Computed values

According to DFT (r2SCAN), SnAlHf2 (P21/m) has a minimum aluminum–tin bond distance d_min of 2.69 angstrom and a minimum hafnium–aluminum bond distance d_min of 2.77 angstrom.

According to r²SCAN+rVV10, ScY2Rb3Te6 (C2/m) has a minimum scandium–tellurium bond distance d_min of 2.98 angstrom, a minimum yttrium–tellurium bond distance d_min of 3.09 angstrom and a minimum rubidium–tellurium bond distance d_min of 3.58 angstrom.

According to DFT (r2SCAN), RuMnLa (Imma) has a minimum manganese–ruthenium bond distance d_min of 2.71 angstrom and a minimum lanthanum–ruthenium bond distance d_min of 2.74 angstrom.

At the DFT (r2SCAN) level, BiCsF6 (R-3) shows a minimum bismuth–fluorine bond distance d_min of 2.01 angstrom and a minimum cesium–fluorine bond distance d_min of 3.11 angstrom.

At the DFT (r2SCAN) level, Al2GaLa5 (I4/mcm) shows an Al–Al nearest-neighbor distance of 2.91 angstrom, a La–La nearest-neighbor distance of 3.10 angstrom and a minimum lanthanum–gallium bond distance d_min of 3.20 angstrom.

At the DFT (r2SCAN) level, Mg6Pd2Au (P42/mnm) shows a minimum magnesium–gold bond distance d_min of 2.71 angstrom and a minimum magnesium–palladium bond distance d_min of 2.81 angstrom.

According to DFT (r2SCAN), Cu6TiGeSe8 (F-43m) has a minimum copper–selenium bond distance d_min of 2.39 angstrom, a minimum titanium–selenium bond distance d_min of 2.41 angstrom and a minimum germanium–selenium bond distance d_min of 2.42 angstrom.

At the r²SCAN+rVV10 level, CaSrBa2Sb2O (Immm) shows a minimum calcium–oxygen bond distance d_min of 2.46 angstrom, a minimum strontium–oxygen bond distance d_min of 2.51 angstrom, a minimum barium–oxygen bond distance d_min of 2.95 angstrom and a minimum strontium–antimony bond distance d_min of 3.38 angstrom.

At the DFT (r2SCAN) level, GaMgSrBa (F-43m) shows a minimum barium–gallium bond distance d_min of 3.56 angstrom, a minimum barium–magnesium bond distance d_min of 3.56 angstrom and a minimum strontium–magnesium bond distance d_min of 3.56 angstrom.

At the DFT (r2SCAN) level, RbCaCO3F (P-62m) shows a minimum carbon–oxygen bond distance d_min of 1.28 angstrom, a minimum calcium–fluorine bond distance d_min of 2.22 angstrom and a minimum rubidium–oxygen bond distance d_min of 3.01 angstrom.

At the DFT (r2SCAN) level, PbLi2Rb2O4 (C2/m) shows a minimum lithium–oxygen bond distance d_min of 1.93 angstrom, a minimum lead–oxygen bond distance d_min of 2.18 angstrom and a minimum rubidium–oxygen bond distance d_min of 2.95 angstrom.

At the DFT (r2SCAN) level, Ni2AuSn2Sb2 (R-3m) shows a minimum nickel–antimony bond distance d_min of 2.59 angstrom, a minimum nickel–gold bond distance d_min of 2.72 angstrom and a minimum nickel–tin bond distance d_min of 2.81 angstrom.

At the DFT (r2SCAN) level, V5GaSn2 (I4/mcm) shows a Ga–Ga nearest-neighbor distance of 2.48 angstrom, a V–V nearest-neighbor distance of 2.48 angstrom, a minimum vanadium–gallium bond distance d_min of 2.68 angstrom and a minimum vanadium–tin bond distance d_min of 2.70 angstrom.

According to DFT (r2SCAN), GaNb2Ta (P4/mmm) has a minimum niobium–gallium bond distance d_min of 2.79 angstrom and a minimum tantalum–niobium bond distance d_min of 2.86 angstrom.

At the r²SCAN+rVV10 level, SnO (Pmn21) shows a minimum tin–oxygen bond distance d_min of 2.12 angstrom.

According to DFT (r2SCAN), AgCrIrO6 (P-31c) has a minimum chromium–oxygen bond distance d_min of 1.88 angstrom, a minimum iridium–oxygen bond distance d_min of 1.92 angstrom and a minimum silver–oxygen bond distance d_min of 2.28 angstrom.

According to r²SCAN+U+rVV10, MnBiTlCl6 (P-31c) has a minimum manganese–chlorine bond distance d_min of 2.55 angstrom, a minimum bismuth–chlorine bond distance d_min of 2.72 angstrom and a minimum thallium–chlorine bond distance d_min of 3.15 angstrom.

According to DFT (r2SCAN), Ga4Ru5Nb (P4/mmm) has a minimum ruthenium–gallium bond distance d_min of 2.57 angstrom and a minimum niobium–ruthenium bond distance d_min of 2.66 angstrom.

At the DFT (r2SCAN) level, Ga2V5C3 (R-3m) shows a minimum vanadium–carbon bond distance d_min of 1.99 angstrom and a minimum vanadium–gallium bond distance d_min of 2.69 angstrom.

According to DFT (r2SCAN), Ga2CaS4 (Cccm) has a minimum gallium–sulfur bond distance d_min of 2.26 angstrom and a minimum calcium–sulfur bond distance d_min of 3.00 angstrom.

According to DFT (r2SCAN), Mn2Ba2OSe2F2 (I4/mmm) has a minimum manganese–oxygen bond distance d_min of 2.12 angstrom, a minimum barium–fluorine bond distance d_min of 2.63 angstrom and a minimum manganese–selenium bond distance d_min of 2.81 angstrom.

According to DFT (r2SCAN), MgHo2Ge2 (P4/mbm) has a Ge–Ge nearest-neighbor distance of 2.51 angstrom, a minimum magnesium–germanium bond distance d_min of 2.86 angstrom and a minimum holmium–germanium bond distance d_min of 2.92 angstrom.

According to DFT (r2SCAN), InRu4Hf5 (P4/mmm) has a minimum hafnium–ruthenium bond distance d_min of 2.78 angstrom and a minimum hafnium–indium bond distance d_min of 3.19 angstrom.

According to r²SCAN+rVV10, PuLi2RbCl6 (R-3) has a minimum lithium–chlorine bond distance d_min of 2.53 angstrom, a minimum plutonium–chlorine bond distance d_min of 2.72 angstrom and a minimum rubidium–chlorine bond distance d_min of 3.26 angstrom.